{"compound": "Cr3B2", "space_group": "#127", "method": "r²SCAN", "nearest-neighbour B–B distance [angstrom]": 1.80, "minimum chromium–boron bond distance d_min [angstrom]": 2.18}
{"compound": "Dy4O4Se3", "space_group": "#38", "method": "r²SCAN", "minimum dysprosium–oxygen bond distance d_min [angstrom]": 2.20, "nearest-neighbour Se–Se distance [angstrom]": 2.46}
{"compound": "Ti2V4O9", "space_group": "#165", "method": "r²SCAN+U", "minimum titanium–oxygen bond distance d_min [angstrom]": 1.90, "minimum vanadium–oxygen bond distance d_min [angstrom]": 2.02}
{"compound": "NaPtIO6", "space_group": "#163", "method": "r²SCAN", "minimum iodine–oxygen bond distance d_min [angstrom]": 1.91, "minimum platinum–oxygen bond distance d_min [angstrom]": 2.01, "minimum sodium–oxygen bond distance d_min [angstrom]": 2.40}
{"compound": "VPd2Pt5", "space_group": "Pbam", "method": "r²SCAN", "minimum vanadium–platinum bond distance d_min [angstrom]": 2.68, "minimum palladium–platinum bond distance d_min [angstrom]": 2.69, "nearest-neighbour Pt–Pt distance [angstrom]": 2.73}
{"compound": "Ca6Pd2Al", "space_group": "#71", "method": "r²SCAN", "minimum palladium–aluminum bond distance d_min [angstrom]": 2.69, "minimum calcium–palladium bond distance d_min [angstrom]": 2.87, "nearest-neighbour Pd–Pd distance [angstrom]": 2.91, "minimum calcium–aluminum bond distance d_min [angstrom]": 3.31}
{"compound": "BaPbCdBr6", "space_group": "#163", "method": "r²SCAN+rVV10", "minimum cadmium–bromine bond distance d_min [angstrom]": 2.78, "minimum lead–bromine bond distance d_min [angstrom]": 3.01, "minimum barium–bromine bond distance d_min [angstrom]": 3.21}
{"compound": "Na5RhO5", "space_group": "C2/m", "method": "r²SCAN", "minimum rhodium–oxygen bond distance d_min [angstrom]": 1.90, "minimum sodium–oxygen bond distance d_min [angstrom]": 2.21}
{"compound": "Rb2ZnSn", "space_group": "#63", "method": "r²SCAN", "minimum zinc–tin bond distance d_min [angstrom]": 2.58, "nearest-neighbour Rb–Rb distance [angstrom]": 3.80}
{"compound": "SrPd2Pt", "space_group": "#166", "method": "r²SCAN", "minimum palladium–platinum bond distance d_min [angstrom]": 2.68, "minimum strontium–palladium bond distance d_min [angstrom]": 3.14, "minimum strontium–platinum bond distance d_min [angstrom]": 3.18}
{"compound": "K3Pr2DyS6", "space_group": "#12", "method": "r²SCAN+rVV10", "minimum dysprosium–sulfur bond distance d_min [angstrom]": 2.77, "minimum praseodymium–sulfur bond distance d_min [angstrom]": 2.87, "minimum potassium–sulfur bond distance d_min [angstrom]": 3.17}
{"compound": "Ba3CaAg4", "space_group": "#123", "method": "r²SCAN", "nearest-neighbour Ag–Ag distance [angstrom]": 3.00, "minimum calcium–silver bond distance d_min [angstrom]": 3.19, "minimum barium–silver bond distance d_min [angstrom]": 3.50}
{"compound": "MoMnGa", "space_group": "#107", "method": "r²SCAN", "minimum manganese–gallium bond distance d_min [angstrom]": 2.64, "minimum molybdenum–manganese bond distance d_min [angstrom]": 2.64}
{"compound": "Ti3MoRh", "space_group": "#63", "method": "r²SCAN", "minimum titanium–molybdenum bond distance d_min [angstrom]": 2.63, "minimum titanium–rhodium bond distance d_min [angstrom]": 2.64}
{"compound": "VCrB4", "space_group": "#71", "method": "r²SCAN", "nearest-neighbour B–B distance [angstrom]": 1.71, "minimum chromium–boron bond distance d_min [angstrom]": 2.31, "minimum vanadium–boron bond distance d_min [angstrom]": 2.31}
{"compound": "Cs2AgFe3F12", "space_group": "#2", "method": "r²SCAN+U", "minimum iron–fluorine bond distance d_min [angstrom]": 1.87, "minimum silver–fluorine bond distance d_min [angstrom]": 2.44, "minimum cesium–fluorine bond distance d_min [angstrom]": 2.92}
{"compound": "Pd12Cu6Ga", "space_group": "#148", "method": "r²SCAN", "minimum palladium–copper bond distance d_min [angstrom]": 2.65, "nearest-neighbour Pd–Pd distance [angstrom]": 2.67, "minimum palladium–gallium bond distance d_min [angstrom]": 2.71}
{"compound": "Sr6Sb2AsP", "space_group": "P21/c", "method": "r²SCAN+rVV10", "minimum strontium–phosphorus bond distance d_min [angstrom]": 2.97, "minimum strontium–arsenic bond distance d_min [angstrom]": 3.02, "minimum strontium–antimony bond distance d_min [angstrom]": 3.31}
{"compound": "CuOF2", "space_group": "#12", "method": "r²SCAN+rVV10", "nearest-neighbour O–O distance [angstrom]": 1.20, "minimum copper–fluorine bond distance d_min [angstrom]": 1.91}
{"compound": "Fr2KYCl6", "space_group": "#225", "method": "r²SCAN+rVV10", "minimum yttrium–chlorine bond distance d_min [angstrom]": 2.62, "minimum potassium–chlorine bond distance d_min [angstrom]": 2.94, "minimum francium–chlorine bond distance d_min [angstrom]": 3.93}
{"compound": "TaPdGa", "space_group": "I4mm", "method": "r²SCAN", "minimum palladium–gallium bond distance d_min [angstrom]": 2.62, "minimum tantalum–gallium bond distance d_min [angstrom]": 2.78}
{"compound": "CsK2PuCl6", "space_group": "#146", "method": "r²SCAN+rVV10", "minimum plutonium–chlorine bond distance d_min [angstrom]": 2.73, "minimum potassium–chlorine bond distance d_min [angstrom]": 3.02, "minimum cesium–chlorine bond distance d_min [angstrom]": 3.34}
{"compound": "KCrO2", "space_group": "#194", "method": "r²SCAN+U", "minimum chromium–oxygen bond distance d_min [angstrom]": 2.04, "minimum potassium–oxygen bond distance d_min [angstrom]": 2.63}
{"compound": "CsErSiS4", "space_group": "P212121", "method": "r²SCAN+rVV10", "minimum silicon–sulfur bond distance d_min [angstrom]": 2.10, "minimum erbium–sulfur bond distance d_min [angstrom]": 2.73, "minimum cesium–sulfur bond distance d_min [angstrom]": 3.40}